DFT results

C49-titanium disilicide by LDA => volume of the unit cell 163.1 Å³, number of formula units Z 4
Cu2TlAlSe4 (Fmm2) by MACE-MPA-0 (machine-learned potential) => volume of the unit cell 778.9 Å³, number of atoms in the cell 32, volume per atom 24.34 Å³